| crystal | symmetry | system | theory | CBM effective mass [mₑ] |
|---|---|---|---|---|
| C3HClTe3 | No. 14 | at a pressure of 4 GPa | DFT (LDA) | 0.76 |